La4IrAu2 in C2/m by r2SCAN meta-GGA -> partial DOS of La 5d states at EF per eV and La atom 1.07, partial DOS of La 4f states at EF per eV and La atom 0.10, partial DOS of Ir 5d states at EF per eV and Ir atom 0.14, partial DOS of Au 5d states at EF per eV and Au atom 0.061
Y2NiGa3 in Cm by r2SCAN meta-GGA -> partial DOS of Y 4d states at EF per eV and Y atom 0.52, partial DOS of Ni 3d states at EF per eV and Ni atom 0.41, partial DOS of Ga 4s states at EF per eV and Ga atom 0.021, partial DOS of Ga 4p states at EF per eV and Ga atom 0.24
Hf2MnRh in Fm-3m by r2SCAN meta-GGA -> partial DOS of Hf 5d states at EF per eV and Hf atom 0.17, partial DOS of Mn 3d states at EF per eV and Mn atom 0.21, partial DOS of Rh 4d states at EF per eV and Rh atom 0.29
Ca5Ni3 in I4/mcm by r2SCAN meta-GGA -> partial DOS of Ca 3d states at EF per eV and Ca atom 0.39, partial DOS of Ni 3d states at EF per eV and Ni atom 0.39
Sr2Pt4AgIn3 in P-4m2 by r2SCAN meta-GGA -> partial DOS of Sr 4d states at EF per eV and Sr atom 0.36, partial DOS of Pt 5d states at EF per eV and Pt atom 0.22, partial DOS of Ag 4d states at EF per eV and Ag atom 0.057, partial DOS of In 5s states at EF per eV and In atom 0.091, partial DOS of In 5p states at EF per eV and In atom 0.47
Mg4Pd7Au in P-1 by r2SCAN meta-GGA -> partial DOS of Pd 4d states at EF per eV and Pd atom 0.26, partial DOS of Au 5d states at EF per eV and Au atom 0.11
MnZr6Cl15 in Im-3m by r2SCAN+rVV10 -> partial DOS of Mn 3d states at EF per eV and Mn atom 0.006, partial DOS of Zr 4d states at EF per eV and Zr atom 0.14, partial DOS of Cl 3p states at EF per eV and Cl atom 0.007
CaLa2Pd4Al3 in P-4m2 by r2SCAN meta-GGA -> partial DOS of Ca 3d states at EF per eV and Ca atom 0.54, partial DOS of La 5d states at EF per eV and La atom 1.12, partial DOS of La 4f states at EF per eV and La atom 0.098, partial DOS of Pd 4d states at EF per eV and Pd atom 0.22, partial DOS of Al 3p states at EF per eV and Al atom 0.86
Pt6Zn8Ga in R-3 by r2SCAN meta-GGA -> partial DOS of Pt 5d states at EF per eV and Pt atom 0.26, partial DOS of Zn 3d states at EF per eV and Zn atom 0.012, partial DOS of Ga 4s states at EF per eV and Ga atom 0.11, partial DOS of Ga 4p states at EF per eV and Ga atom 0.48
La2YPd2 in P4/mbm by r2SCAN meta-GGA -> partial DOS of La 5d states at EF per eV and La atom 1.29, partial DOS of La 4f states at EF per eV and La atom 0.12, partial DOS of Y 4d states at EF per eV and Y atom 1.14, partial DOS of Pd 4d states at EF per eV and Pd atom 0.12
Y2Fe2Ir3B4 in Fmmm by r2SCAN meta-GGA -> partial DOS of Y 4d states at EF per eV and Y atom 0.56, partial DOS of Fe 3d states at EF per eV and Fe atom 0.42, partial DOS of Ir 5d states at EF per eV and Ir atom 0.28, partial DOS of B 2p states at EF per eV and B atom 0.16
NbV8W3 in P3m1 by r2SCAN meta-GGA -> partial DOS of Nb 4d states at EF per eV and Nb atom 0.30, partial DOS of V 3d states at EF per eV and V atom 0.55, partial DOS of W 5d states at EF per eV and W atom 0.30